LDA predicts that LiNbO₃ (space group P4mm) has a unit cell volume (5 atoms) of 59.77 Å³.

PBE+D3(BJ) predicts that CdI2-type HfSe₂ has a cell volume V (Z = 1) of 72.62 Å³ and a volume per atom of 24.21 Å³.

rVV10 gives ordered Zr₀.₅Ti₀.₅SeTe (space group Pm) a volume of the unit cell of 325.4 Å³ and a number of atoms in the cell of 12.

LAK predicts that ZB AsGa has a cell volume (Z = 4) of 190.9 Å³.

WC gives BrHSr (space group P4/nmm) a unit cell volume of 126.1 Å³ and a number of formula units Z of 2.

r2SCAN+rVV10 predicts that MoO₇Si₂ (space group I2₁2₁2₁) has a unit-cell volume (40 atoms) of 550.4 Å³.

r²SCAN gives H₄LiSr₂ (space group I4/mmm) a cell volume V (14 atoms) of 196.4 Å³ and a volume per atom of 14.03 Å³.

PET-MAD-S 1.6 (machine-learned potential) predicts that AuBrNa₂ (space group Fm3̄m) has a conventional cell volume (Z = 4) of 387.3 Å³.